At the r2SCAN+U level, NiV3(PO4)6 [P1] shows a magnetization of 0.028 T.

At the DFT-r2SCAN level, TiTaNi14 [P4/mmm, No. 123] shows a magnetization of 0.36 T and a spin polarization ratio at the Fermi level of -79 %.

At the r2SCAN+rVV10 level, alpha-Cu(H2PO2)2 shows a magnetization of 0.10 T.

At the DFT-r2SCAN level, U4Ru7Ge6 [Im-3m, No. 229] shows a magnetization of 0.27 T and a spin polarization ratio at the Fermi level of 60 %.

According to r2SCAN+U, CuNi2Mn3(PO4)6 [P1, No. 1] has a magnetization of 0.23 T.

At the DFT-r2SCAN level, MnAu4 [C2/m, No. 12] shows a magnetization of 0.59 T and a spin polarization ratio at the Fermi level of -17 %. As measured, MnAu4 (I4/m) has a saturation moment per atom of 0.83 μB (macroscopic magnetization).

At the DFT-r2SCAN level, Y4CoIn3 [P4/mmm, No. 123] shows a magnetization of 0.038 T and a spin polarization ratio at the Fermi level of 0.0 %.

At the DFT-r2SCAN level, Ti3Pd2Zn [P4mm, No. 99] shows a magnetization of 0.13 T and a spin polarization ratio at the Fermi level of 9 %.

At the DFT-r2SCAN level, NiRhPtZn [F-43m, No. 216] shows a magnetization of 0.42 T.

According to r2SCAN+U, Ni2MnSnO6 [R3, No. 146] has a magnetization of 0.34 T.

According to r2SCAN+U, Ce4CBr2Cl3 [C2/m, No. 12] has a magnetization of 0.025 T and a spin polarization ratio at the Fermi level of -19 %.

At the DFT-r2SCAN level, TaCrCo [Amm2, No. 38] shows a magnetization of 0.51 T and a spin polarization ratio at the Fermi level of -21 %.